Computed values

When Hf₄CN (Cmmm) is calculated with mBEEF, the density of states within about 0.2 eV of the Fermi level is 0.456 states/eV per atom.
When GeSi₅C₂ (Amm2) is calculated with GFN1-xTB (tight binding), the density of states within about 0.2 eV of the Fermi level is 0.155 states/eV per atom.
When the (112̄0) surface of scandium carbide (Sc₃C) (R3̄m) (thickness t = 4.9 Å) is calculated with r2SCAN meta-GGA, the density of states within about 0.2 eV of the Fermi level is 1.213 states/eV per atom.
We ran SCAN on the Ta-Mn-Ni-Rh compound TaMnNi₅Rh (Pmmm) (+1.6% uniaxial deformation along [010]) and found that its density of states within about 0.2 eV of the Fermi level is 0.645 states/eV per atom, its spin polarisation near the Fermi level is -33.52 %, its largest spin moment on one atom is 3.808 μB, its energy relative to the unstrained cell is 2.490 meV/atom and its uniaxial stress, positive in tension is 4.043 GPa.
We ran DFT (PBEsol) on the Ca-Pd-Au compound CaPd₃Au₂ (P6/mmm) and found that its density of states within about 0.2 eV of the Fermi level is 0.498 states/eV per atom, its shear modulus (Hill average) is 52.70 GPa, its Young's modulus (Hill average) is 139.3 GPa, its elastic constant C11 is 188.4 GPa, its elastic constant C12 is 92.18 GPa and its elastic constant C13 is 87.98 GPa.
When manganese cobalt silicide (Mn₃Co₄Si) (P4/mmm) is calculated with DFT (PBEsol), the density of states within about 0.2 eV of the Fermi level is 0.560 states/eV per atom, the spin polarisation near the Fermi level is 87.04 % and the largest spin moment on one atom is 3.008 μB.
We ran SCAN+rVV10 on the Hf-Fe compound Hf₃Fe (Cmcm) ((001) biaxial strain, ε = +3%) and found that its density of states within about 0.2 eV of the Fermi level is 1.160 states/eV per atom.
We ran WC on the Mn-Rh-Pt-Zn compound MnRhPtZn (F4̄3m) and found that its density of states within about 0.2 eV of the Fermi level is 0.558 states/eV per atom, its mean Fermi velocity is 2.610 10⁵ m/s, its spin polarisation near the Fermi level is 64.43 % and its largest spin moment on one atom is 3.532 μB.